Computed values

r²SCAN predicts that Ag2AuVTe4 in P-42m, No. 111 has a calculated E_gap of 0.57 eV.

DFT-LDA gives Hf4RuAlC2 in P-6m2, No. 187 a calculated E_gap of 0.00 eV.

r²SCAN+U gives NaBa3Pu2O9 in P1 a calculated E_gap of 1.36 eV.

HSEsol gives Ba23In16SnP32 in P2, No. 3 (ISPIN = 1) a calculated E_gap of 1.67 eV.

r²SCAN+SOC gives SrSb3 in C2/m, No. 12 a calculated E_gap of 0.00 eV.

mBEEF gives ScBi3Se6 in R3m a calculated E_gap of 1.02 eV.

revPBE0 gives Y2Ga2AlN5 in R3m, No. 160 a calculated E_gap of 3.31 eV.

HSE predicts that ScAlN2 in P3m1, No. 156 (under biaxial strain of -0.8% in the (0001) plane) has a calculated E_gap of 4.25 eV.